First-principles data

Zr2BBr2 [R-3m, rhombohedral] by r2SCAN+rVV10 => magnetic moment 0.00 μB/atom
Ba2MnH7 [Imm2, orthorhombic] by r²SCAN => magnetic moment 0.00 μB/atom
W2Ni3As [P63/mmc, hexagonal] by r²SCAN => magnetic moment 0.21 μB/atom
ScRhB [P-62m, hexagonal] by r²SCAN => magnetic moment 0.00 μB/atom
PbCuScS3 [Cmcm, orthorhombic] by r²SCAN => magnetic moment 0.00 μB/atom
Lu3GaC [Pm-3m, cubic] by r²SCAN => magnetic moment 0.00 μB/atom
KNaMgTiO4 [I-4, tetragonal] by PBEsol => magnetic moment 0.00 μB/atom
NaInAl2S4 [P4/mcc] by r²SCAN => magnetic moment 0.00 μB/atom